Compound & Symmetry & Functional & Result \\
\hline
YNi2Cu & R-3m & DFT-PBEsol & unit cell volume (hexagonal axes) 186.7 Å³; number of formula units Z 3; volume per atom 15.56 Å³ \\
Sn(SO4)2·2H2O & P21/c & r2SCAN+rVV10 & unit cell volume 357.0 Å³; number of atoms in the cell 34 \\
Mo4Ir2PtAg & Pmm2 & SG4 & unit cell volume 118.6 Å³; number of atoms in the cell 8 \\
AlGa2NAs2 & Imm2 & DFT (r2SCAN) & unit cell volume 216.5 Å³; number of atoms in the cell 12 \\
chalcopyrite ZnSiP2 & I-42d & r2SCAN+rVV10 & unit cell volume (Z = 4) 300.3 Å³ \\
Hg9Te & R3m & r2SCAN+rVV10 & unit cell volume (hexagonal axes) 1700 Å³; number of atoms in the cell 60 \\
LaCoAgSi2 & F222 & r2SCAN+rVV10 & unit cell volume 359.8 Å³; number of formula units Z 4 \\
orthorhombic zinc germanium nitride & - & DFT-PBEsol & unit cell volume 181.0 Å³; number of formula units Z 4 \\
ZnIn2Te2Se2 & C2 & DFT (LDA) & unit cell volume (Z = 2) 407.1 Å³; volume per atom 29.08 Å³ \\
Ni2CuAl2 & P3m1 & HSE12s & unit cell volume (Z = 1) 65.55 Å³ \\
PrPt & Pnma & DFT (r2SCAN) & unit cell volume 196.3 Å³; number of formula units Z 4; volume per atom 24.54 Å³ \\
Ca4Pd2N & I4/mmm & PET-OMat-S (machine-learned potential) & unit cell volume (14 atoms) 334.3 Å³ \\
Zr3Si3N8 & Pm & MACE-MPA-0 (machine-learned potential) & unit cell volume (14 atoms) 189.3 Å³; volume per atom 13.52 Å³ \\
Ge2W5As2Te10 & P3m1 & r2SCAN+rVV10 & unit cell volume (19 atoms) 483.6 Å³; volume per atom 25.45 Å³ \\
CaMg2Ni & Cmcm & DFT (r2SCAN) & unit cell volume 349.3 Å³; number of formula units Z 4 \\
PtZr3S6Se2 & R-3m & DFT-PBEsol & unit cell volume (hexagonal axes, 36 atoms) 800.5 Å³ \\